At the G0W0 with spin-orbit coupling level, cubic gallium antimonide shows a calculated VBM–CBM gap of 0.70 eV. When GaSb (F-43m) is measured, the band gap is 0.73 eV (298 K).
At the r2SCAN + spin-orbit coupling level, electron transport in tetragonal Zn2SnSiP4 in I-4 shows a maximum PF/τ at 300 K with a Seebeck coefficient of at least 100 μV/K in magnitude of 2.7 ×10¹⁰ W/(m K² s).
At the r2SCAN meta-GGA level, AgTeI in C2/m shows a shortest interatomic distance d_min of 2.701 Å.
According to r2SCAN+rVV10, monoclinic CoCr3Te8 in C2/m has a calculated SOC-corrected band gap of 0.00 eV.
According to r2SCAN meta-GGA, monoclinic KRu2O8 in C2/m has a Ru atomic magnetic moment μ(Ru) of 0.20 μB.
According to r2SCAN meta-GGA, tetragonal CaMnC in P4/nmm has a mass density of 3.62 g/cm³, a signed distance to the hull of all other phases (positive above) of 54 meV per atom, a cohesive energy per atom of 4.41 eV atom⁻¹ and a density of states at the Fermi energy of 0.24 per eV per atom.
At the r2SCAN meta-GGA level, Ca9In3N2 in P-3m1 shows an EFG tensor eigenvalue V_zz for N of -0.58 ×10²¹ V/m², a N quadrupolar asymmetry parameter η_Q of 0.09, an absolute value of the nuclear quadrupole coupling constant of nitrogen of 0.288 MHz and a highest ν_NQR(N) of 0.222 MHz.
At the HSE06 + spin-orbit coupling level, SrYCuTe3 in Cmcm shows a σ_aa/τ at zero doping and T = 600 K of 0.00038 ×10¹⁸ per Ω m s, a σ_aa/τ at zero doping and T = 900 K of 0.017 ×10¹⁸ per Ω m s, an intrinsic electrical conductivity in the b direction divided by the relaxation time at 600 K of 0.00015 ×10¹⁸ per Ω m s, an intrinsic electrical conductivity in the b direction divided by the relaxation time at 900 K of 0.0071 ×10¹⁸ per Ω m s, a ratio of c-axis electrical conductivity to relaxation time at 600 K without doping of 0.00023 ×10¹⁸ per Ω m s and a ratio of c-axis electrical conductivity to relaxation time at 900 K without doping of 0.0095 ×10¹⁸ per Ω m s.
According to a hydrogen-like model (on r2SCAN's band mass), Mg-site Li (Li_Mg) in tetragonal MgZnSi2As4 in I-4 (remark: a hydrogen-like estimate) has an acceptor level position above E_v of 0.03 eV and a trap depth of the deepest defect level, relative to the nearest band edge of 0.03 eV.
At the r2SCAN+rVV10 level, tetragonal Ba4PuCl10 in I4/m shows a hole effective mass along [001] of 27 m₀.
According to HSE06 hybrid DFT, monoclinic AgCu2Sc3Se6 in C2/m has a calculated E_g (direct) of 1.88 eV.
At the vdW-DF level, C6H16O14 in P-1 shows a calculated lowest direct bandgap of 5.658 eV.
At the rVV10 level, a two-dimensional structure of monoclinic PtSSe in C2/m (3-layer stack) shows a cleaving energy of 0.52 J/m2.
At the r2SCAN meta-GGA level, tetragonal ordered Mg0.5Cd0.5S in P-4m2 shows a phonon free energy at 50 K of 38 meV per atom, a phonon free energy at 100 K of 35 meV per atom, a phonon free energy at 200 K of 18 meV per atom, a phonon free energy at 298 K of -10 meV per atom, a phonon free energy at 600 K of -134 meV per atom and a phonon free energy at 1000 K of -357 meV per atom.
At the r2SCAN+rVV10 level, amorphous Ta0.4Zr0.4Ge0.2Ox (remark: a learned potential made the glass; this method failed its lab check; its conductivities tend to be low) shows a k_AF (T = 100 K) of 0.397 W/(m·K), a k_AF (T = 150 K) of 0.545 W/(m·K), a k_AF (T = 200 K) of 0.651 W/(m·K), a k_AF (T = 250 K) of 0.729 W/(m·K), a k_AF (T = 400 K) of 0.860 W/(m·K) and a k_AF (T = 500 K) of 0.902 W/(m·K).
At the r2SCAN+rVV10 level, triclinic Ag2HgSiTe3Se in P1 shows a mass density of 6.36 g/cm³, a signed distance to the hull of all other phases (positive above) of 43 meV per atom and a cohesive energy per atom of 2.89 eV atom⁻¹.
At the r2SCAN+rVV10 level, monoclinic CuS2Cl in P21/c shows an EFG tensor eigenvalue V_zz for Cu of 5.57 ×10²¹ V/m², a Cu quadrupolar asymmetry parameter η_Q of 0.48, an absolute value of the nuclear quadrupole coupling constant of copper of 29.6 MHz, a highest ν_NQR(Cu) of 15.4 MHz, an EFG tensor eigenvalue V_zz for Cl of -8.30 ×10²¹ V/m² and a Cl quadrupolar asymmetry parameter η_Q of 0.77.
At the r2SCAN meta-GGA level, VRh5Zn4 in P4/mmm shows a ⟨q_Bader⟩(V) of 1.25 e, a ⟨q_Bader⟩(Rh) of -0.61 e and a ⟨q_Bader⟩(Zn) of 0.45 e.
At the PET-OMAD-S (machine-learned potential) level, hexagonal CaLiAs in P-6m2 shows an elastic stiffness constant C44 of 19.24 GPa, an isotropic Poisson ratio (VRH) of 0.220, a longitudinal sound speed in the polycrystalline material of 5.122 km/s, a transverse wave speed c_T in a polycrystalline solid of 3.070 km/s and a Debye temperature Θ_D from the average sound velocity of 367.8 K.
At the HSE06 hybrid DFT level, monoclinic C14H15BrO3 in P21 shows a calculated E_g (direct) of 4.17 eV and a calculated SOC-corrected band gap of 4.17 eV.
According to Boltzmann equation in r2SCAN, rhombohedral ScAl2CON in R-3m has a fractional contribution of intermode tunnelling to κ_ph at T = 300 K from the phonon Boltzmann equation in r2SCAN of 1.00 %, an anisotropy factor κ_lat(max)/κ_lat(min) at T = 300 K from the BTE with the r2SCAN meta-GGA of 1.53, a lowest directional κ_L at 300 K (r2SCAN, phonon BTE) of 21.25 W/(m·K), a mean relative spectral width of the phonon modes at 300 K from Boltzmann transport theory at the r²SCAN level of 0.90 %, a mean κ_lat at T = 300 K obtained by solving the phonon Boltzmann equation with r2SCAN force constants of 28.75 W/(m·K) and an isotropically averaged lattice contribution to the thermal conductivity for a crystallite size of 20 nm at 300 K (DFT, r2SCAN) of 8.8 W/(m·K).
At the vdW-DF-cx level, monoclinic Ba3Sr3P3ICl2 in Cm (-3.6% equibiaxial strain in (001), other strain components zero) shows a calculated lowest direct bandgap of 1.410 eV.
According to r2SCAN meta-GGA, tetragonal Ti5Mn4Ir in P4/mmm has a mass density of 7.86 g/cm³.
At the r2SCAN meta-GGA level, orthorhombic Y3Rh2Si3 in Cmcm shows a Fermi-level DOS projected onto Y 4d orbitals (per eV per Y atom) of 0.51, a Fermi-level DOS projected onto Rh 4d orbitals (per eV per Rh atom) of 0.57 and a Fermi-level DOS projected onto Si 3p orbitals (per eV per Si atom) of 0.29.
According to r2SCAN meta-GGA, hexagonal YPdAs in P63/mmc has an unscreened Drude plasma energy of 1.98 eV, a minimum unscreened plasma energy over polarizations of 1.66 eV, a lowest bulk plasmon energy of 14.63 eV, a solar absorptance of an opaque sample of 53 %, a visible transmittance T_vis at a film thickness of 10 nm of 24 % and a hyperbolic bandwidth of 0.00 eV.
At the HSE06 hybrid DFT level, a Mo interstitial (Mo_i) in tetragonal In2MoO6 in P42/mnm shows a transition level (5+/6+) above E_v of 1.73 eV and a transition level (5+/6+) below E_c of 0.59 eV.
At the r2SCAN+rVV10 and HSE06 level, triclinic NbP2S6 in P1 (remark: signs depend on the cell's orientation) shows a piezoelectric strain constant d31 of 0.0 pC/N, a piezoelectric strain constant d32 of 0.0 pC/N, a piezoelectric strain constant d33 of 0.4 pC/N, a piezoelectric strain constant d34 of 0.9 pC/N, a piezoelectric strain constant d35 of -0.3 pC/N and a piezoelectric strain constant d36 of -3.1 pC/N.
At the r2SCAN meta-GGA level, a neutral Xe interstitial in BaCa6Mg2 in P4/mmm (36-atom cell) shows a density of electronic states g(E) within roughly 0.4 eV on either side of the Fermi level of 1.069 states/eV per atom.
According to r2SCAN meta-GGA, trigonal titanium dioxide (TiO2) in P3121 has a n(Ti 3d) per atom summed over filled states of 2.0, an occupied Ti 3d band center relative to the valence band maximum of -2.37 eV, a n(O 2p) per atom summed over filled states of 4.8 and an occupied O 2p band center relative to the valence band maximum of -1.65 eV.
According to r2SCAN meta-GGA, orthorhombic Nb2PtAl3 in Cmmm has a density of electronic states g(E) within roughly 0.2 eV on either side of the Fermi level of 0.323 states/eV per atom.
According to HSE06 hybrid DFT, the (10-10) surface of Ba4Ta2O9 in P63/m (ending in 2 Ba (out of Ba2Ta2) over 2 O, O, O, 2 Ta (out of Ba2Ta2) and 2 O, from the bulk band edges) has a surface electron affinity χ of -0.77 eV.
At the HSE06 hybrid DFT level, monoclinic In3Al2PSb4 in C2 ((001) biaxial strain, ε = -1.5%) shows a calculated VBM–CBM gap of 1.26 eV.